CaScZn4 [Pmmm, #47] | r2SCAN | abs(C_Q) for Sc: 9.39 MHz | Sc NQR frequency ν_NQR (highest line): 2.00 MHz
LaCuSn2 [Cmcm, #63] | r2SCAN | abs(C_Q) for Cu: 3.05 MHz | Cu NQR frequency ν_NQR (highest line): 1.55 MHz
MgGaVO4 [P4122, #91] | r2SCAN+U | abs(C_Q) for Ga: 6.06 MHz | Ga NQR frequency ν_NQR (highest line): 3.44 MHz | V_zz at the V nucleus: -7.04 ×10²¹ V/m² | asymmetry parameter of the electric field gradient at V: 0.79 | abs(C_Q) for V: 8.85 MHz | V NQR frequency ν_NQR (highest line): 1.77 MHz
Rb2Li2ThO4 [C2/m, #12] | r2SCAN | abs(C_Q) for Li: 0.142 MHz | Li NQR frequency ν_NQR (highest line): 0.072 MHz | V_zz at the Th nucleus: 60.0 ×10²¹ V/m² | asymmetry parameter of the electric field gradient at Th: 0.02 | abs(C_Q) for Th: 4511 MHz | Th NQR frequency ν_NQR (highest line): 1353 MHz
Ba2GeTe5 [Cm, #8] | r2SCAN+rVV10 | abs(C_Q) for Ge: 36.1 MHz | Ge NQR frequency ν_NQR (highest line): 5.96 MHz
Zr4AuAlN2 [P-6m2] | r2SCAN | abs(C_Q) for N: 0.217 MHz | N NQR frequency ν_NQR (highest line): 0.163 MHz
Rb(NH3)2Se [C2/c, #15] | r2SCAN+rVV10 | abs(C_Q) for N: 3.71 MHz | N NQR frequency ν_NQR (highest line): 2.91 MHz | V_zz at the Se nucleus: 53.9 ×10²¹ V/m² | asymmetry parameter of the electric field gradient at Se: 0.28
Sc2RuInC [P4/mmm] | r2SCAN | abs(C_Q) for Ru: 204 MHz | Ru NQR frequency ν_NQR (highest line): 61.1 MHz | V_zz at the In nucleus: -9.07 ×10²¹ V/m² | asymmetry parameter of the electric field gradient at In: 0.00 | abs(C_Q) for In: 169 MHz | In NQR frequency ν_NQR (highest line): 28.2 MHz